Calculated properties

amorphous zirconium lanthanum oxide (La/(Zr+La) = 0.1) / r2SCAN+rVV10 (remark: a learned potential made the glass) / vibrational entropy at 300 K 2.33 k_B per atom / zero-point energy 66.4 meV per atom
Y<sub>2</sub>Sc<sub>5</sub>Ir<sub>3</sub> in Cmc2<sub>1</sub> / r2SCAN / E_above_hull 36 meV per atom / energy of cohesion 5.73 eV/atom / Fermi-level density of states 1.01 per eV per atom / bare linear specific-heat coefficient γ<sub>b</sub> 23.9 mJ/(mol K²) / D<sub>calc</sub> 7.60 g/cc / energy of formation including the spin-orbit interaction -0.754 eV/atom
Sc<sub>3</sub>Fe<sub>7</sub>Co<sub>2</sub> in R-3m / r2SCAN / E_above_hull 73 meV per atom / energy of cohesion 4.65 eV/atom / Fermi-level density of states 0.50 per eV per atom / bare linear specific-heat coefficient γ<sub>b</sub> 14.0 mJ/(mol K²) / D<sub>calc</sub> 6.31 g/cc
ScAlN2 in C2/m / PET-OMAD-S (machine-learned potential) / min. optical phonon freq. at Γ (imag. as negative) 212.3 cm-1 / mean coefficient of linear thermal expansion at T = 300 K 6.341 ppm/°C / Grüneisen coefficient at a temperature of 300 K 1.349 / C<sub>P</sub>(T = 300 K) 70.44 J/(mol K) / entropy at 298.15 K 53.96 J/(mol K)
RuPb<sub>2</sub> in P4<sub>2</sub>/mnm / PBEsol+DMFT / electronic specific-heat coefficient γ 3.081 mJ/(mol K²)
Ta<sub>3</sub>RhIr<sub>2</sub> in P4/mmm / r2SCAN / E_above_hull 28 meV per atom / energy of cohesion 7.86 eV/atom / Fermi-level density of states 0.70 per eV per atom / bare linear specific-heat coefficient γ<sub>b</sub> 9.90 mJ/(mol K²) / D<sub>calc</sub> 18.09 g/cc / energy of formation including the spin-orbit interaction -0.606 eV/atom
Ho<sub>2</sub>Ni<sub>3</sub>B<sub>6</sub> in Cmmm / r2SCAN / E_above_hull 0.0 meV per atom / Fermi-level density of states 0.32 per eV per atom / bare linear specific-heat coefficient γ<sub>b</sub> 8.4 mJ/(mol K²) / D<sub>calc</sub> 8.34 g/cc / net magnetic moment excluding 4f moments 0.54 μB per formula unit
Y6Ni2Ag in Immm / r2SCAN / E_above_hull 13 meV per atom / energy of cohesion 4.34 eV/atom / Fermi-level density of states 1.06 per eV per atom / bare linear specific-heat coefficient γ<sub>b</sub> 22.59 mJ/(mol K²) / D<sub>calc</sub> 5.62 g/cc
TiSe in Cmme / PBEsol+DMFT / electronic specific-heat coefficient γ 3.274 mJ/(mol K²)
Sr<sub>3</sub>GaGe<sub>3</sub> in C2/m / r2SCAN / E_above_hull 52 meV per atom / energy of cohesion 3.47 eV/atom / Fermi-level density of states 0.23 per eV per atom / bare linear specific-heat coefficient γ<sub>b</sub> 3.85 mJ/(mol K²) / D<sub>calc</sub> 4.87 g/cc
Sc<sub>6</sub>Cu<sub>2</sub>Au in Immm / r2SCAN / E_above_hull 51 meV per atom / energy of cohesion 4.25 eV/atom / Fermi-level density of states 0.79 per eV per atom / bare linear specific-heat coefficient γ<sub>b</sub> 16.65 mJ/(mol K²) / D<sub>calc</sub> 5.44 g/cc / energy of formation including the spin-orbit interaction -0.336 eV/atom
MnAu4 in I4/m / r2SCAN / lattice vibrational entropy at 50 K 43.0 J/(mol K) / lattice vibrational entropy at 100 K 104.0 J/(mol K) / lattice vibrational entropy at 200 K 182.0 J/(mol K) / lattice vibrational entropy at 298 K 230.0 J/(mol K) / lattice vibrational entropy at 600 K 316.5 J/(mol K) / lattice vibrational entropy at 1000 K 380.0 J/(mol K)